Computed values

| Compound | Space group | Functional | Volume of the conventional unit cell [Å³] | Number of atoms in the cell | Volume per atom [Å³] |
|---|---|---|---|---|---|
| InS | P-1, #2 | r²SCAN+D3(BJ) | 94.62 | 4 | 23.65 |